First-principles data

triclinic C$_{18}$H$_{12}$N$_2$Se$_2$ (#2) was studied in rVV10, where its longest distance from C to its first shell of neighbours equals 1.449 Å.